Computed values

| Crystal | Symmetry | Theory | Unit-cell volume (10 atoms) [Å³] |
|---|---|---|---|
| Ca2Mg5Si3 | P4mm | PBEsol | 222.9 |